{"compound": "fcc Ag(110)/monoclinic Bi2In4S9(001), fit 3", "method": "r2SCAN+rVV10", "remark": "this method failed a lab check: work of separation", "work of separation W_sep [J m-2]": 1.07}
{"compound": "Hf2TaWSi2", "space_group": "Pmn21", "system": "2 + 2 superlattice", "method": "PBEsol", "formation energy from the elements [eV/atom]": -0.74}
{"compound": "MnRhIrGa", "space_group": "F-43m", "method": "r2SCAN", "unscreened plasma frequency [eV]": 4.26, "square root of the mean-square Fermi velocity [×10⁵ m/s]": 4.62, "resistivity–mean free path product (ρλ) [×10⁻¹⁶ Ω m²]": 13.1}
{"compound": "CsPt3In5Ga", "space_group": "P-3m1", "method": "r2SCAN+rVV10", "net spin moment [μB per atom]": 0.00}
{"compound": "Y6CO2N2", "space_group": "C2/m", "method": "r2SCAN", "main component Vzz of the EFG tensor at C [×10²¹ V/m²]": -0.69, "C quadrupolar asymmetry parameter ηQ": 0.84, "main component Vzz of the EFG tensor at O [×10²¹ V/m²]": 0.59, "O quadrupolar asymmetry parameter ηQ": 0.17, "O quadrupolar coupling magnitude [MHz]": 0.364, "highest O NQR frequency [MHz]": 0.109}
{"compound": "Hf2ZnN", "space_group": "C2/m", "method": "r2SCAN", "cell length a [Å]": 5.567, "lattice parameter b [Å]": 3.215, "c lattice constant [Å]": 7.120, "crystallographic density Dx [g cm⁻³]": 11.78, "mean nearest-neighbour (NN) spacing [Å]": 2.395, "mean bond length at the Hf site for 3-fold coordination [Å]": 2.239}
{"compound": "Na2CaP2O7", "space_group": "P-1", "system": "at T = 300 K", "method": "r2SCAN", "median mean free path of heat carriers [nm]": 5.6, "median heat-carrier speed [km/s]": 2.6, "τ_median of heat-conducting phonons [ps]": 2.1}
{"compound": "Zr4C2Se", "space_group": "R-3m", "method": "r2SCAN", "4d-projected local density of states at the Fermi level per eV per zirconium atom": 0.47, "2p-projected local density of states at the Fermi level per eV per carbon atom": 0.082, "4p-projected local density of states at the Fermi level per eV per selenium atom": 0.043}
{"compound": "BaPd6In4", "space_group": "P-6m2", "method": "r2SCAN", "5p orbital population per Ba atom (occupied states)": 5.9, "normalized first moment of the occupied Ba 5p projected density of states about EF [eV]": -13.48, "4d orbital population per Pd atom (occupied states)": 9.4, "normalized first moment of the occupied Pd 4d projected density of states about EF [eV]": -2.83, "5s orbital population per In atom (occupied states)": 1.2, "normalized first moment of the occupied In 5s projected density of states about EF [eV]": -5.69}
{"compound": "PbFe2I6", "space_group": "C2/m", "lab value": "PbFe2I6 (phase not stated): formation enthalpy -425.1 kJ/mol", "method": "r2SCAN", "remark": "doubtful: it includes the strain energy of another functional's geometry", "formation energy from the elements [eV/atom]": -0.61}
{"compound": "Mg2P2Se6", "space_group": "R-3", "system": "I_Se", "method": "DD-RSH-CAM", "(+/0) charge transition level above the VBM [eV]": 1.86, "donor ionization energy (+/0) [eV]": 1.58, "acceptor ionization energy (0/−) [eV]": 2.18, "(0/−) charge transition level below the CBM [eV]": 1.26}
{"compound": "BeHgZnTe3(010) slab", "space_group": "Imm2", "system": "4.3 Å thick layer", "method": "LDA", "remark": "doubtful: it includes the strain energy of another functional's geometry", "surface energy [J m-2]": 0.40}
{"compound": "Na2MgBr4", "space_group": "Cmmm", "method": "r2SCAN+rVV10", "volume [Å3/atom]": 27.6}
{"compound": "CaPdO3", "space_group": "R-3", "method": "r2SCAN", "main component Vzz of the EFG tensor at Ca [×10²¹ V/m²]": 0.111, "Ca quadrupolar asymmetry parameter ηQ": 0.00, "Ca quadrupolar coupling magnitude [MHz]": 0.110, "highest Ca NQR frequency [MHz]": 0.024, "main component Vzz of the EFG tensor at O [×10²¹ V/m²]": -13.2, "O quadrupolar asymmetry parameter ηQ": 0.54}
{"compound": "VNi3Pt4", "space_group": "I4/mmm", "method": "r2SCAN", "calculated bandgap [eV]": 0.00}
{"compound": "anatase TiO2", "system": "Cl_i", "method": "r2SCAN with HSE06 band edges", "remark": "further charges may be stable", "spectral width of the emission at T = 300 K (h⁺ capture, initial q = -1) [eV]": 0.64}